Rb2LiLuF6 (space group Fm-3m) by r2SCAN => unit cell volume 606.4 Å³, number of formula units Z 4
TiVC2 (space group R-3m) by GFN1-xTB (tight binding) => unit cell volume (hexagonal axes) 109.1 Å³, number of formula units Z 3, volume per atom 9.088 Å³
La3Pb (space group Pm-3m) by PBE => volume of the unit cell (4 atoms) 131.9 Å³
hcp Cu (space group P63/mmc) by r2SCAN => unit cell volume 22.99 Å³, number of atoms in the cell 2, volume per atom 11.49 Å³